DFT results

- La3 P1 Sb1 (space group Pnma, #62): r2SCAN+rVV10 principal EFG component Vzz at the Sb site -5.80 ×10²¹ V/m², (Vxx − Vyy)/Vzz at the Sb site 0.39, Sb NQCC (absolute value) 76.2 MHz, highest nuclear quadrupole resonance frequency of antimony 22.2 MHz, principal EFG component Vzz at the P site 1.78 ×10²¹ V/m², (Vxx − Vyy)/Vzz at the P site 0.56
- Cu2 La1 Ni3 (space group Cmmm, #65): r2SCAN principal EFG component Vzz at the La site 7.10 ×10²¹ V/m², (Vxx − Vyy)/Vzz at the La site 0.17, La NQCC (absolute value) 35.4 MHz, highest nuclear quadrupole resonance frequency of lanthanum 7.56 MHz, principal EFG component Vzz at the Cu site 5.73 ×10²¹ V/m², (Vxx − Vyy)/Vzz at the Cu site 0.85
- C₄H₁₀CdN₆OS₂ (space group P2/c, #13): r2SCAN+rVV10 principal EFG component Vzz at the Cd site -17.9 ×10²¹ V/m², (Vxx − Vyy)/Vzz at the Cd site 0.28, principal EFG component Vzz at the O site -12.9 ×10²¹ V/m², (Vxx − Vyy)/Vzz at the O site 0.88, O NQCC (absolute value) 7.96 MHz, highest nuclear quadrupole resonance frequency of oxygen 2.15 MHz
- F4 Fe1 Sn1 (space group P2₁/c, #14): r2SCAN+U principal EFG component Vzz at the Fe site 15.0 ×10²¹ V/m², (Vxx − Vyy)/Vzz at the Fe site 0.58, principal EFG component Vzz at the Sn site 5.43 ×10²¹ V/m², (Vxx − Vyy)/Vzz at the Sn site 0.74